First-principles data

Calculations on La₂TeI₂ [P3̄m1, No. 164] with r2SCAN+rVV10 yield a volume of the unit cell (Z = 1) of 193.7 Å³.
Calculations on SiGe [Ama2, No. 40] with MS2 yield a volume of the unit cell of 342.3 Å³, a number of formula units Z of 8 and a volume per atom of 21.39 Å³.
With DFT-r2SCAN, we obtain for Y₄Ti₄Ga₃Ge [I4mm, No. 107] (remark: doubtful) a volume of the unit cell (Z = 2) of 519.2 Å³.
With HSEsol, we obtain for SnGe₂Te₃ [P3m1, No. 156] a volume of the unit cell (6 atoms) of 167.8 Å³ and a volume per atom of 27.96 Å³.
Calculations on LaAgMg3In2 [P-4m2] with r2SCAN+SOC yield a volume of the unit cell of 175.4 Å³ and a number of formula units Z of 1.
Calculations on Mn₄Cu₃As₄ [Pm, No. 6] with DFT-r2SCAN yield a volume of the unit cell (Z = 1) of 174.8 Å³ and a volume per atom of 15.89 Å³.
Calculations on Ga₂AlAs₃ [P3m1, No. 156] with DFT (LDA) yield a volume of the unit cell (6 atoms) of 133.5 Å³.
Calculations on PbHfO₄ [I4₁/a, No. 88] with r2SCAN+rVV10 yield a volume of the unit cell (24 atoms) of 285.6 Å³.
With DFT-r2SCAN, we obtain for Pb₃Sn₃S₂Te₄ [P4mm, No. 99] a volume of the unit cell (12 atoms) of 378.5 Å³.
With optPBE-vdW, we obtain for Ni₃Al₅ [C2/m, No. 12] a volume of the unit cell of 216.6 Å³ and a number of atoms in the cell of 16.
Calculations on Ti₂PdAu₃In₂ [P4̄m2, No. 115] with DFT-r2SCAN yield a volume of the unit cell (8 atoms) of 140.7 Å³.
Calculations on LaRhPdAs2 [P4/nmm] with DFT-r2SCAN yield a volume of the unit cell of 191.2 Å³ and a number of formula units Z of 2.
Calculations on In3Al3P2Sb4 [P3m1] with DFT-r2SCAN yield a volume of the unit cell (12 atoms) of 348.8 Å³.
Calculations on Th₂InGe₂ [P4/mbm, No. 127] with DFT-r2SCAN yield a volume of the unit cell of 249.5 Å³ and a number of atoms in the cell of 10.
With PET-MAD-S 1.6 (machine-learned potential), we obtain for AgAl₃ [P6̄m2, No. 187] a volume of the unit cell (Z = 1) of 65.05 Å³.
With DFT-r2SCAN, we obtain for TiNbSbO₆ [Cc, No. 9] a volume of the unit cell of 445.3 Å³ and a number of formula units Z of 4.